SrBiO2I (Cmcm), CB electrons; r2SCAN+SOC; absolute Seebeck coefficient S(T = 300 K) at doping level N = 1e+18 cm⁻³: -587 μV K⁻¹; absolute Seebeck coefficient S(T = 300 K) at doping level N = 1e+19 cm⁻³: -389 μV K⁻¹; absolute Seebeck coefficient S(T = 300 K) at doping level N = 1e+20 cm⁻³: -192 μV K⁻¹; absolute Seebeck coefficient S(T = 300 K) at doping level N = 1e+21 cm⁻³: -37 μV K⁻¹
ZnIn2Te4 (I-4), mobile holes (h⁺); HSE06+SOC; absolute Seebeck coefficient S(T = 300 K) at doping level N = 1e+18 cm⁻³: 434 μV K⁻¹; absolute Seebeck coefficient S(T = 300 K) at doping level N = 1e+19 cm⁻³: 253 μV K⁻¹; absolute Seebeck coefficient S(T = 300 K) at doping level N = 1e+20 cm⁻³: 110 μV K⁻¹; absolute Seebeck coefficient S(T = 300 K) at doping level N = 1e+21 cm⁻³: 32 μV K⁻¹
Y2C3 (I-43d), mobile holes (h⁺); r2SCAN+SOC (remark: The undoped crystal's own electrons and holes change the coefficient by 10 μV/K or more up to 10²¹ per cm³ at 300 K, up to 10²¹ at 600 K and up to 10²¹ at 900 K, and the second set's often at heavier doping and lower temperature too. Those values, of which some even have their sign reversed, hang on the overlap, and on giving electrons and holes the same relaxation time. r2SCAN can close a real gap. HSE06 gives these bands no gap); absolute Seebeck coefficient S(T = 300 K) at doping level N = 1e+18 cm⁻³: -16 μV K⁻¹; absolute Seebeck coefficient S(T = 300 K) at doping level N = 1e+19 cm⁻³: -16 μV K⁻¹; absolute Seebeck coefficient S(T = 300 K) at doping level N = 1e+20 cm⁻³: -12 μV K⁻¹; absolute Seebeck coefficient S(T = 300 K) at doping level N = 1e+21 cm⁻³: 23 μV K⁻¹
CaNb2O6 (Pbam), CB electrons; r2SCAN+SOC; absolute Seebeck coefficient S(T = 300 K) at doping level N = 1e+18 cm⁻³: -498 μV K⁻¹; absolute Seebeck coefficient S(T = 300 K) at doping level N = 1e+19 cm⁻³: -302 μV K⁻¹; absolute Seebeck coefficient S(T = 300 K) at doping level N = 1e+20 cm⁻³: -128 μV K⁻¹; absolute Seebeck coefficient S(T = 300 K) at doping level N = 1e+21 cm⁻³: -36 μV K⁻¹
Li2AuTl (F-43m), CB electrons; HSE06+SOC; absolute Seebeck coefficient S(T = 300 K) at doping level N = 1e+18 cm⁻³: 0 μV K⁻¹; absolute Seebeck coefficient S(T = 300 K) at doping level N = 1e+19 cm⁻³: 0 μV K⁻¹; absolute Seebeck coefficient S(T = 300 K) at doping level N = 1e+20 cm⁻³: 0 μV K⁻¹; absolute Seebeck coefficient S(T = 300 K) at doping level N = 1e+21 cm⁻³: 0 μV K⁻¹
Sr4MgSi2N6 (Fddd), holes; r2SCAN+SOC; absolute Seebeck coefficient S(T = 300 K) at doping level N = 1e+18 cm⁻³: 681 μV K⁻¹; absolute Seebeck coefficient S(T = 300 K) at doping level N = 1e+19 cm⁻³: 483 μV K⁻¹; absolute Seebeck coefficient S(T = 300 K) at doping level N = 1e+20 cm⁻³: 284 μV K⁻¹; absolute Seebeck coefficient S(T = 300 K) at doping level N = 1e+21 cm⁻³: 88 μV K⁻¹
Ba4O3F2 (C2/m), holes; HSE06+SOC (remark: The holes are so heavy that they may hop rather than move in bands, which the calculation assumes); absolute Seebeck coefficient S(T = 300 K) at doping level N = 1e+18 cm⁻³: 723 μV K⁻¹; absolute Seebeck coefficient S(T = 300 K) at doping level N = 1e+19 cm⁻³: 525 μV K⁻¹; absolute Seebeck coefficient S(T = 300 K) at doping level N = 1e+20 cm⁻³: 325 μV K⁻¹; absolute Seebeck coefficient S(T = 300 K) at doping level N = 1e+21 cm⁻³: 118 μV K⁻¹
CuS2F (C2221), electrons; HSE06+SOC; absolute Seebeck coefficient S(T = 300 K) at doping level N = 1e+18 cm⁻³: -2 μV K⁻¹; absolute Seebeck coefficient S(T = 300 K) at doping level N = 1e+19 cm⁻³: -2 μV K⁻¹; absolute Seebeck coefficient S(T = 300 K) at doping level N = 1e+20 cm⁻³: -3 μV K⁻¹; absolute Seebeck coefficient S(T = 300 K) at doping level N = 1e+21 cm⁻³: -10 μV K⁻¹